Calculated properties

compound, symmetry, method, result
Ag3AuIn2, Cmmm, r²SCAN, unit cell volume (Z = 2) 227.9 Å³; volume per atom 18.99 Å³
titanium(IV) sulfide, P42/mnm, LDA+U, unit cell volume 114.4 Å³; number of atoms in the cell 6; volume per atom 19.06 Å³
TaRu3, P63/mmc, AM05, cell volume 113.7 Å³; number of formula units Z 2
Mn3SnN, P-4m2, GGA-PBE, unit cell volume (5 atoms) 61.02 Å³; volume per atom 12.20 Å³